First-principles data

Within r2SCAN meta-GGA, H₆PdPt [R3̄, no. 148] (ε_biax = -1.6% in the (101̄0) plane) is found to have a volume per atom of 8.4 A^3/atom. Cu₂O₃Sn [Imm2, no. 44] was studied in r2SCAN meta-GGA, where its total solar absorptance of an opaque surface equals 74 %, its T_vis of a 10 nm film equals 66 %, its spectral width of the hyperbolic regime equals 0.00 eV and its mean imaginary part of the interband dielectric function from 800 to 2500 nm equals 8.7. Cl₂F₅Hg₂Rb₃ [I4/mmm, no. 139] was studied in r2SCAN meta-GGA, where its conduction-band effective mass equals 0.51 m0. Within r2SCAN meta-GGA, Ge₂NiSr₂ [C2/m, no. 12] is found to have a number of 3d electrons per nickel atom in filled states of 8.9, a centre of gravity of the occupied Ni 3d states with respect to the Fermi energy of -1.75 eV, a number of 4s electrons per germanium atom in filled states of 1.7, a centre of gravity of the occupied Ge 4s states with respect to the Fermi energy of -8.22 eV, a number of 4p electrons per germanium atom in filled states of 3.5 and a centre of gravity of the occupied Ge 4p states with respect to the Fermi energy of -2.06 eV. Cu₂GaInTe₄ [I4̄, no. 82] was studied in r²SCAN+rVV10 and r²SCAN, where its electron Fröhlich coupling constant equals 0.084, its polaronic binding energy of a conduction electron equals 1.8 meV, its electron-polaron mass m_pol equals 0.067 m0, its hole Fröhlich coupling constant equals 0.205, its hole-polaron binding energy Eb equals 4.5 meV and its effective LO phonon energy ħω_LO equals 22 meV. Within r2SCAN meta-GGA, KBa2IrO4 [I4/mmm] is found to have a number of 3p electrons per potassium atom in filled states of 5.9, a centroid of the occupied K 3p PDOS (E_VBM = 0) of -13.93 eV, a number of 5p electrons per barium atom in filled states of 5.9, a centroid of the occupied Ba 5p PDOS (E_VBM = 0) of -12.77 eV, a number of 5d electrons per iridium atom in filled states of 6.9 and a centroid of the occupied Ir 5d PDOS (E_VBM = 0) of -3.32 eV. Within r²SCAN+rVV10, non-crystalline GeNbTaHfOx (Ge:Nb:Ta:Hf = 30:26:24:20) (remark: a learned potential made the glass; this method failed its lab check; its conductivities tend to be low) is found to have a κAF at room temperature of 0.656 W m⁻¹ K⁻¹ and a heat diffusivity at room temperature of 0.306 mm²/s. Within r2SCAN meta-GGA, BaCuScS3 [Cmcm] (at 300 K) is found to have a lattice thermal conductivity along the a axis within a single 100 nm grain of 3.3 W m⁻¹ K⁻¹, a phonon thermal conductivity in the b direction inside one 100 nm grain of 1.5 W m⁻¹ K⁻¹ and a lattice thermal conductivity along the c axis within a single 100 nm grain of 2.2 W m⁻¹ K⁻¹.